MS0 gives a (1 0 1)-oriented surface of Ge2Mn (I4/mcm) (13.2 Å film) a density of states within about 0.2 eV of the Fermi level of 0.492 states/eV per atom, a spin polarisation near the Fermi level of -9.89 % and a largest spin moment on one atom of 3.387 μB.
HSE12 gives Zr2Fe2Al (Immm) (+1.5% uniaxial strain along [100]) a density of states within about 0.2 eV of the Fermi level of 0.402 states/eV per atom, an energy relative to the unstrained cell of 1.821 meV/atom and a uniaxial stress, positive in tension of 2.587 GPa.
OFR2 gives Ge2LaPdSi (I4mm) (-1% biaxial strain in the (100) plane) a density of states within about 0.2 eV of the Fermi level of 0.268 states/eV per atom, an energy relative to the unstrained cell of 1.833 meV/atom and a mean in-plane stress, positive in tension of -1.300 GPa.
OFR2 predicts that Co7Al (Fm-3m) has a density of states within about 0.2 eV of the Fermi level of 0.927 states/eV per atom, a spin polarisation near the Fermi level of -57.10 % and a largest spin moment on one atom of 1.644 μB.
DFT (r2SCAN) predicts that MgZr3 (I4/mmm) has a density of states within about 0.2 eV of the Fermi level of 0.780 states/eV per atom, a mean Fermi velocity of 2.494 10⁵ m/s, a Drude plasma energy (mean over directions) of 2.340 eV, a Drude plasma energy (in the basal plane) of 2.321 eV, a resistivity times mean free path, ρλ (mean over directions) of 29.75 10⁻¹⁶ Ω m² and a resistivity times mean free path, ρλ (in the basal plane) of 30.95 10⁻¹⁶ Ω m².
hybrid DFT (HSE06) predicts that Pd3Se2 (R32) (at 7.5 GPa) has a density of states within about 0.2 eV of the Fermi level of 0.275 states/eV per atom.
DFT-PBEsol predicts that the (100) surface of Sr2Sc2Bi2S (I4/mmm) (7.3 Å film) has a density of states within about 0.2 eV of the Fermi level of 0.861 states/eV per atom.
hybrid DFT (HSE06) gives AlGaPtRu (F-43m) a density of states within about 0.2 eV of the Fermi level of 0.240 states/eV per atom, a mean Fermi velocity of 5.395 10⁵ m/s, a shear modulus (Hill average) of 89.49 GPa, a Young's modulus (Hill average) of 236.8 GPa, an elastic constant C11 of 316.7 GPa and an elastic constant C12 of 176.2 GPa.